Computed values

Ca4Cl5P in C2/m, #12 was studied in r²SCAN+rVV10, where its unit cell volume equals 535.4 Å³ and its number of formula units Z equals 2.

Ca2Cl6Mo in Imma, #74 was studied in r²SCAN+U, where its unit cell volume (36 atoms) equals 943.6 Å³.

Within DFT-LDA, AsPd5Sc in P4/mmm, #123 is found to have a cell volume V (Z = 1) of 107.1 Å³.

Ba3Sr in Cmmm, #65 was studied in r²SCAN+SOC, where its unit cell volume equals 501.7 Å³, its number of atoms in the cell equals 8 and its volume per atom equals 62.71 Å³.

HoGaBr6 in C2/m was studied in r²SCAN+rVV10, where its volume of the unit cell equals 1068 Å³, its number of atoms in the cell equals 32 and its volume per atom equals 33.37 Å³.

TaWNi6 in P-6m2 was studied in r²SCAN, where its unit cell volume (8 atoms) equals 94.55 Å³ and its volume per atom equals 11.82 Å³.

Al3As2GaSb2 in P3m1, #156 was studied in HSE, where its volume of the unit cell equals 208.6 Å³ and its number of formula units Z equals 1.

Hf3Pd5 in P4/mmm, #123 was studied in BEEF-vdW, where its unit-cell volume equals 141.6 Å³ and its number of atoms in the cell equals 8.